Calculated properties

According to DD-RSH-CAM, Al on Mg's site in MgZnSe2 (R3m) has a transition level above valence band (+1/0) of 3.54 eV and a transition level below conduction band (+1/0) of 0.04 eV.
According to mBEEF, β-As2Te3 has a calculated widest gap near the Fermi level of 0.284 eV and a calculated gap between filled and empty levels of 0.284 eV. In experiments on As2Te3 (C2/m), the band gap is 1.0 eV (298 K).
According to r2SCAN+rVV10, Cr2GeTe3 (No. 194) has a net magnetic moment of 1.33 μB/atom.
According to r2SCAN, La2Zr2O5Se2 (No. 139) (at 300 kelvin) has a median speed (heat carriers along the best direction) of 2.2 km/s and a median lifetime (heat carriers along the best direction) of 11 ps.
At the r2SCAN level, Ni7ZnSb2 (No. 139) shows a bulk modulus of 153 GPa.
At the r2SCAN level, ordered SnS0.25Se0.5Te0.25 (No. 160) (in the Ge4SSe2Te lattice) shows a calculated band gap of 0.00 eV.
According to HSE06, LiNaMoS4 (No. 82) has a calculated smallest direct gap of 2.562 eV.
According to r2SCAN+U, Sr2MnO3Cl (No. 129) has an interband ε2 (3 eV) of 0.28 and an interband ε2 (5 eV) of 1.8.
At the vdW-DF-cx level, type-I clathrate K4Si23 shows a longitudinal speed of sound of 7.72 km/s, a transverse speed of sound of 4.61 km/s and a Debye temperature of 558 K. When it is measured, the Debye temperature is 577 K (type-I clathrate).
According to r2SCAN, glassy silicon lanthanum oxide (La/(Si+La) = 0.09) (remark: a learned potential made the glass) has a static dielectric constant of 5.351.
At the MACE-MPA-0 (machine-learned potential) level, CaHfCu4Al2 (No. 187) shows a volume of 16.8 Å³/atom.
At the r2SCAN level, a (130)-oriented Hf2ZrN4 surface (No. 63) (N termination above Zr) shows a surface energy of 1.77 J/m2.